compound; symmetry; case; method; result
Ba2SiAs4; I-42d; temperature: 300, bands: hse06, carriers: electrons, doping: 19; AMSET without the carriers' screening of phonons (r²SCAN's bands fitted to HSE06's, with spin-orbit coupling); "AMSET thermopower at n = 10¹⁹ cm⁻³ and T = 300 K -345 μV K⁻¹; AMSET power factor at 300 K and optimal electron doping 12.7 μW/(cm K²); AMSET-calculated best-axis power factor (PF) at 300 K, maximized over electron concentration 16.9 μW/(cm K²); AMSET n-type PF_best/PF_worst at 300 K and the optimal doping for the best axis 1.5; peak n-type ZT at 300 K with an assumed lattice thermal conductivity 0.27"
GeSbTe; P3m1; temperature: 300, bands: hse06, carriers: electrons, doping: 19; AMSET without the carriers' screening of phonons (r²SCAN's bands fitted to HSE06's, with spin-orbit coupling); "AMSET thermopower at n = 10¹⁹ cm⁻³ and T = 300 K -202 μV K⁻¹; AMSET-calculated best-axis power factor (PF) at 300 K, maximized over electron concentration 78.3 μW/(cm K²); AMSET n-type PF_best/PF_worst at 300 K and the optimal doping for the best axis 1.3"